Formula & Space group & Theory & Density of states at the Fermi level [per eV per atom] \\
\hline
intermetallic MnPt12Zn3 & P4/mmm & r²SCAN & 0.77 \\
intermetallic CrFeNi2 & P4/mmm & r²SCAN & 0.58 \\
intermetallic Mn3Fe5 & Pmm2 & r²SCAN & 0.76 \\
Ni2PtAu & P4/nmm & r²SCAN & 0.91 \\
BCCoHf & P4/nmm & r²SCAN & 0.23 \\
CuAl4 & I4/m & r²SCAN & 0.33 \\
Zr2As & P-62m & r²SCAN & 0.73 \\
RuAl12 & Im-3 & r²SCAN & 0.26 \\
intermetallic BaAu & Fm-3m & r²SCAN & 0.64 \\
intermetallic Au5Zn4 & Immm & r²SCAN & 0.25 \\
scandium manganese silicide (Sc3Mn2Si3) & Cmcm & r²SCAN & 0.61 \\
intermetallic V15Al & Pm-3m & r²SCAN & 1.01 \\